Simulation summary

1. Heusler TiCo2Al [Fm-3m, cubic], +3% strain along [001], no Poisson relaxation: PBEsol+DMFT Sommerfeld constant 15.576 mJ/(mol K²)
2. NbW6Al [P4/mmm], +2.4% biaxial strain in the (001) plane: PBEsol+DMFT Sommerfeld constant 15.520 mJ/(mol K²)
3. Co1 Zn3 [I4/mmm, tetragonal]: PBEsol+DMFT Sommerfeld constant 8.048 mJ/(mol K²)
4. C1 Ga1 Ti3 [Pm-3m, cubic]: PBEsol+DMFT Sommerfeld constant 8.495 mJ/(mol K²)